Simulation summary

RuFeV6 [Cmmm, No. 65] by r²SCAN + spin-orbit coupling -> orbital moment per Ru atom (M ∥ a) 0.005 μB
RuFeLaGe2 [I-4m2, No. 119] by r²SCAN + spin-orbit coupling -> m_orb(Fe) for M ∥ [1 0 0.01] 0.078 μB, m_orb(Ru) for M ∥ [1 0 0.01] 0.004 μB
ZnRhMnCr [F-43m, No. 216] by r²SCAN + spin-orbit coupling -> orbital moment per Cr atom (M ∥ a) -0.006 μB, orbital moment per Mn atom (M ∥ a) 0.010 μB, orbital moment per Rh atom (M ∥ a) 0.004 μB
FeNiZn2 [P4/mmm] by r²SCAN + spin-orbit coupling -> μ_orb of Ni (spins ∥ c) -0.003 μB, orbital moment per Ni atom (M ∥ a) 0.005 μB
PdNi2V [I4/mmm, No. 139] by r²SCAN + spin-orbit coupling -> m_orb(V) for M ∥ [110] -0.008 μB, m_orb(Pd) for M ∥ [110] 0.005 μB, μ_orb of Pd (spins ∥ c) 0.002 μB
VPd5Pt6 [Immm] by r²SCAN + spin-orbit coupling -> orbital moment per V atom (M ∥ a) 0.064 μB
Nb2FeAl3 [P63/mmc] by r²SCAN + spin-orbit coupling -> μ_orb of Nb (spins ∥ c) 0.001 μB, μ_orb of Fe (spins ∥ c) 0.073 μB, orbital moment per Nb atom (M ∥ a) -0.002 μB
V2NiS4 [C2/m, No. 12] by r²SCAN + spin-orbit coupling -> orbital moment μL of Ni for b-axis magnetisation 0.068 μB, orbital moment μL of V for b-axis magnetisation -0.016 μB
IrCo2V [P4/mmm, No. 123] by r²SCAN + spin-orbit coupling -> μ_orb of Co (spins ∥ c) 0.062 μB, μ_orb of Ir (spins ∥ c) 0.040 μB, orbital moment per Co atom (M ∥ a) 0.063 μB
CoMg3La4 [P4/mmm, No. 123] by r²SCAN + spin-orbit coupling -> μ_orb of Co (spins ∥ c) 0.067 μB, orbital moment per Co atom (M ∥ a) 0.063 μB
InFe6Y12 [Im-3, No. 204] by r²SCAN + spin-orbit coupling -> orbital moment per Y atom (M ∥ a) -0.003 μB, orbital moment per Fe atom (M ∥ a) 0.040 μB
Zn9Co2Zr3 [Immm, No. 71] by r²SCAN + spin-orbit coupling -> μ_orb of Co (spins ∥ c) 0.085 μB, orbital moment μL of Co for b-axis magnetisation 0.079 μB